Compound & Space group & Functional & Average volume per atom [Å³ per atom] \\
\hline
Cu$_6$P$_2$Se & I4/mmm, No. 139 & r²SCAN & 14.4 \\